Calculated properties

Crystal	Space group	Functional	Remark	Result
In2 S1 Sn1	I4̄2d	PBEsol	-	cell volume (16 atoms) 488.7 Å³
Mg2ZrCu	I4/mmm	r2SCAN+SOC	-	cell volume 306.2 Å³; number of formula units Z 4; volume per atom 19.14 Å³
InAlN2	P3m1	SCAN	-	cell volume (4 atoms) 51.49 Å³
Ba1 In1 Sb1	P3m1	PET-MAD-S 1.6 (machine-learned potential)	-	cell volume 108.9 Å³; number of atoms in the cell 3
B2 Mg3 Ni6 Si1	R3̄m	r2SCAN	-	cell volume (hexagonal axes) 419.0 Å³; number of formula units Z 3
TlCu4Se3	P4/mmm	PBE	-	cell volume 161.1 Å³; number of atoms in the cell 8; volume per atom 20.13 Å³
CaTi2O4-type magnesium chromite	-	r2SCAN+rVV10	-	cell volume 258.7 Å³; number of formula units Z 4
Al2 Ga3 Ti3	Pmmm	mBEEF	-	cell volume (8 atoms) 123.7 Å³; volume per atom 15.47 Å³
Pt1 Sn1 Zr6	Pm3̄	r2SCAN+rVV10	-	cell volume (8 atoms) 167.6 Å³
Mg3Co2O6	C2/m	r2SCAN	-	cell volume 202.8 Å³; number of atoms in the cell 22
thorium oxysulfide	P4/nmm	AM05	-	cell volume 104.0 Å³; number of atoms in the cell 6
C₂H₁₀N₂Se₅	P2₁2₁2	rVV10	-	cell volume (38 atoms) 571.8 Å³
Br3 Ca2 F1	Pn3̄m	PET-MAD-S 1.6 (machine-learned potential)	-	cell volume 321.2 Å³; number of formula units Z 2; volume per atom 26.77 Å³
O1 Pt1 S1	P4/nmm	PBE+D3(BJ)	-	cell volume (6 atoms) 75.55 Å³; volume per atom 12.59 Å³
Al4 Nb3 Ta1 V4	Pmm2	r2SCAN+SOC	-	cell volume 186.1 Å³; number of formula units Z 1; volume per atom 15.51 Å³
As1 Ba1 F1 Sr1	P2₁/c	HSE06+D3	-	cell volume (Z = 4) 425.3 Å³
Pu1 Rb2 Sn1 Te4	P2/m	r2SCAN+rVV10	-	cell volume (8 atoms) 302.1 Å³
Mg2Al2S3Te2	P-3m1	r2SCAN+D4	-	cell volume (Z = 1) 215.5 Å³
ScBiO3	C2/m	MACE-MPA-0 (machine-learned potential)	-	cell volume (Z = 4) 295.1 Å³
La2 Mn1 O6 Pd1	P2₁/c	r2SCAN+U	-	cell volume (Z = 2) 253.2 Å³
Ba1 O6 Pb1 Si2	P2₁	r2SCAN+rVV10	-	cell volume 308.2 Å³; number of formula units Z 2
Cd2SnCuO4	Imm2	LDA	doubtful: it relaxed to a cell whose proportions differ from the given one's by over 8%	cell volume (Z = 2) 213.5 Å³
B12 La1 Sr1	Fm3̄m	r2SCAN	-	cell volume 578.5 Å³; number of formula units Z 4; volume per atom 10.33 Å³
Bi2 O10 Te3	C2/c	HSE06	-	cell volume 1027 Å³; number of formula units Z 4
Ca1 H6 Lu1 Na1	P6̄	PET-OMat-S (machine-learned potential)	-	cell volume 98.05 Å³; number of atoms in the cell 9
B1 Cu1 Hg1 Se4 Zn1	I4̄	HSE06	-	cell volume 337.4 Å³; number of atoms in the cell 16
Ag3 Co4 Ir1	P3m1	PBEsol	-	cell volume (Z = 1) 106.5 Å³; volume per atom 13.32 Å³
niobium phosphide	I4₁md	MACE-MPA-0 (machine-learned potential)	-	cell volume (8 atoms) 124.3 Å³; volume per atom 15.54 Å³
Sc4ZrAg5	P4/mmm	PBEsol	-	cell volume (Z = 1) 193.5 Å³; volume per atom 19.35 Å³
carbon	Fmmm	GFN1-xTB (tight binding)	-	cell volume (8 atoms) 68.75 Å³; volume per atom 8.594 Å³
Li7 Na1 O8	Imm2	MACE-MPA-0 (machine-learned potential)	-	cell volume 342.7 Å³; number of formula units Z 2
In1 Lu4 Te3	P2/c	PBEsol	-	cell volume 429.9 Å³; number of atoms in the cell 16; volume per atom 26.87 Å³